DFT results

compound, space group, system, theory, frequency below which heat is carried in 100 nm grains (50%) [cm-1], frequency below which heat is carried in 100 nm grains (90%) [cm-1]
HfTiS4, C2/m, at 300 K, r²SCAN+rVV10, 57, 159
Ba2SrSi6O12N2, P-3, at 600 kelvin, r²SCAN, 106, 640
BaBiAsO6, P312, at 600 kelvin, r²SCAN, 59, 164
GaAlAsP, R3m, at 300 K, r²SCAN, 95, 166